DFT results

Within TM, cubic LiMgPtBi [F-43m] is found to have a volume of the unit cell of 288.5 Å³ and a number of atoms in the cell of 16.
trigonal H2P2ZrO6 [P-3] was studied in rVV10, where its conventional cell volume equals 139.6 Å³, its number of atoms in the cell equals 11 and its volume per atom equals 12.69 Å³.
Within GGA-PBE, 2H-silicon is found to have a cell volume (4 atoms) of 81.72 Å³.
tetragonal Ba2HfPbO6 [P4/mmm] was studied in MACE-MPA-0 (machine-learned potential), where its unit cell volume (10 atoms) equals 155.9 Å³.
triclinic AgPd(IO3)3 [P-1] was studied in rVV10, where its unit cell volume (Z = 2) equals 442.7 Å³.
trigonal GaB2N2Sb [P3m1] was studied in PET-OMat-S (machine-learned potential), where its unit-cell volume (6 atoms) equals 71.83 Å³.
Within r²SCAN, tetragonal platinum silicide (PtSi) [P4/nmm] is found to have a unit cell volume (4 atoms) of 58.12 Å³.
Within r²SCAN, monoclinic NaTaSiO5 [C2/c] is found to have a cell volume of 390.1 Å³ and a number of formula units Z of 4.
Within SevenNet-l3i5 (machine-learned potential), tetragonal Ta4ON [I-4m2] is found to have a cell volume V (Z = 2) of 163.2 Å³.
Within HSE, Ti2SiC [R3m] is found to have a unit cell volume (hexagonal axes, 12 atoms) of 152.3 Å³.
Within LAK, tetragonal SrCa2AsBr3 [P4/mmm] is found to have a conventional cell volume (Z = 1) of 225.0 Å³.
rhombohedral LaCoH6 [R-3m] was studied in GGA-PBEsol, where its unit-cell volume (hexagonal axes) equals 192.0 Å³ and its number of formula units Z equals 3.
Within r²SCAN+U+rVV10, cubic Mg3CoO4 [Pm-3m] is found to have a unit cell volume (Z = 1) of 74.56 Å³ and a volume per atom of 9.320 Å³.
Within r²SCAN+D4, rhombohedral potassium hexafluorobromate (KBrF6) [R-3] is found to have a unit cell volume (hexagonal axes) of 346.4 Å³, a number of formula units Z of 3 and a volume per atom of 14.43 Å³.
hexagonal Hf6FeSe2 [P-62m] was studied in GGA-PBEsol, where its unit cell volume (9 atoms) equals 163.0 Å³ and its volume per atom equals 18.11 Å³.
Within r²SCAN, CaH2 [Fm-3m] is found to have a cell volume V of 159.3 Å³ and a number of atoms in the cell of 12.
Within GGA-PBEsol, monoclinic Ag6P2TeS7 [Pm] is found to have a unit cell volume of 340.6 Å³ and a number of formula units Z of 1.
antiperovskite Ba3SnO [Pm-3m] was studied in rSCAN, where its volume of the conventional unit cell (5 atoms) equals 165.2 Å³.
Sn3C2Ge [Cmc21] was studied in GGA-PBE, where its unit cell volume equals 492.3 Å³ and its number of atoms in the cell equals 24.
Within GGA-PBEsol, orthorhombic Mg4Zn4S3O2SeTe2 [Pmm2] is found to have a cell volume V of 330.5 Å³ and a number of formula units Z of 1.
monoclinic Mg2Y2Pd8Sn3Pb [Cm] was studied in r²SCAN, where its volume of the conventional unit cell (Z = 2) equals 588.0 Å³.
tetragonal Ca2PtN2 [I4/mmm] was studied in r²SCAN+rVV10, where its cell volume V (10 atoms) equals 158.5 Å³.
Within r²SCAN+U, orthorhombic Na5FeO4 [Pbca] is found to have a volume of the conventional unit cell of 1098 Å³, a number of formula units Z of 8 and a volume per atom of 13.73 Å³.
monoclinic CsAgAsCl6 [C2] was studied in SevenNet-l3i5 (machine-learned potential), where its unit cell volume (Z = 2) equals 617.5 Å³.
Within GGA-PBEsol, tetragonal ScTiCu4Al2 [P4/mmm] is found to have a volume of the conventional unit cell of 110.1 Å³ and a number of formula units Z of 1.
ZrAgZnIn [P4mm] was studied in DFT-LDA, where its conventional cell volume (4 atoms) equals 70.28 Å³.
rhombohedral SrMg2Sb2O8 [R-3] was studied in r²SCAN, where its conventional cell volume (hexagonal axes, 39 atoms) equals 518.7 Å³.
orthorhombic WGeSi [Cmcm] was studied in LAK, where its unit cell volume (Z = 4) equals 172.8 Å³.
cubic SnIn2 [Fm-3m] was studied in DFT-LDA, where its conventional cell volume (12 atoms) equals 348.7 Å³ and its volume per atom equals 29.06 Å³.
orthorhombic ZrTiFe2Ir2Ga2 [I222] was studied in r²SCAN, where its cell volume V equals 450.2 Å³ and its number of formula units Z equals 4.
Within MACE-MPA-0 (machine-learned potential), CrTiHfN3 [I4mm] is found to have a unit cell volume of 122.1 Å³ and a number of atoms in the cell of 12.
rocksalt zirconium monosulfide [Fm-3m] was studied in GGA-PBEsol, where its cell volume equals 138.0 Å³, its number of formula units Z equals 4 and its volume per atom equals 17.26 Å³.